Simulation summary

## B20 ruthenium monosilicide
DFT-HSE06 results
Nv*K* (electrons, HSE06): 21.5
HSE06 conduction-band effective mass in the light-mass direction: 1.65 mₑ
effective mass m* of electrons along the axis of largest mass from the HSE06 hybrid functional: 1.65 mₑ
minimum vertical separation between the two lowest conduction bands near the CBM (HSE06): 0.05 eV
assured electron complexity factor (HSE06): 16.7
assured DOS mass md* for electrons from HSE06: 9.84 mₑ

## tetragonal Ba2Ca2OSe2F2 [I4/mmm, #139]
r2SCAN shifted to the HSE06 gap results
photon energy hν at the 1 per micron onset of direct absorption: 4.38 eV
calculated optical absorption onset relative to Eg: 0.19 eV
photon energy hν at the 10 per micron onset of direct absorption: 4.79 eV
direct-transition absorption coefficient α(589 nm): 0.00 per μm
theoretical maximum power conversion efficiency of a 0.5 μm thick solar cell from direct absorption: 0.0 %